At the HSE06 level, the (010) surface plane of Na2Ir(OH)6 in P-1 (terminated by H over O, from the bulk band edges) shows a surface ionisation energy of 4.71 eV.
According to r2SCAN, the (11-20) surface plane of Na3Ca3AlP4 in P63mc (terminated by Na (out of NaCaP) over CaP (out of NaCaP) and NaCaAlP2, from the bulk band edges) has a surface ionisation energy of 2.64 eV.
According to HSE06, the (10-12) surface plane of Sc2O2S in P63/mmc (terminated by Sc over O, from the bulk band edges) has a surface ionisation energy of 4.56 eV.
According to r²SCAN+rVV10, the (001) surface plane of chalcopyrite ZnGeSb2 (terminated by half a plane of Sb over ZnGe, from the bulk band edges) has a surface ionisation energy of 4.65 eV.
According to r2SCAN, the (20-1) surface of Ba2UO2(PO4)2 in C2/m (ending in Ba over O, from the bulk band edges) has a surface ionisation energy of 5.64 eV.
At the HSE06 level, the (210) surface plane of ordered AgBSe1.5S0.5 in C2 (terminated by S over Ag, from the bulk band edges) shows a surface ionisation energy of 5.86 eV.
According to HSE06, the (011) surface plane of Si2NCl5 in P21/c (terminated by Cl over Cl, Cl, Cl and Si2Cl, from the bulk band edges) has a surface ionisation energy of 8.45 eV.
At the HSE06 level, the (10-1) surface of BaGeSiS4 in P21/m (ending in S over Ba, from the bulk band edges) shows a surface ionisation energy of 5.39 eV.
At the HSE06 level, the (11-1) surface plane of ordered CuAlTe1.5S0.5 in C2 (terminated by CuAlTeS over Cu, from the bulk band edges) shows a surface ionisation energy of 5.62 eV.
According to r2SCAN, the (101) surface of Na3AuO3 in P42/mnm has a surface ionisation energy of 3.56 eV.
According to HSE06, the (100) surface of SrZrGe2O7 in C2 (ending in GeO over O, from the bulk band edges) has a surface ionisation energy of 8.91 eV.
At the HSE06 level, the (100) surface plane of CaMn2O4 marokite (terminated by Ca over O and Mn2O3, from the bulk band edges) shows a surface ionisation energy of 4.13 eV.
At the BEEF-vdW level, the (100) surface of Ba2MgP2 in Cmc21 (4.4 Å film) shows a surface ionisation energy of 2.70 eV.
At the HISS+SOC level, the (101) surface plane of BaInAlTe4 in P4/nbm (8.1 Å film) shows a surface ionisation energy of 5.79 eV.
According to HISS, the (001) surface of Ba2MgO3 in C2/c (6.2 Å film) has a surface ionisation energy of 5.39 eV.
At the HSE06 level, the (001) surface of Cu10Hg3Zn2Sn5S20 in C2 (ending in half a plane of Hg over S, Cu, S, Sn and S, from the bulk band edges) shows a surface ionisation energy of 5.50 eV.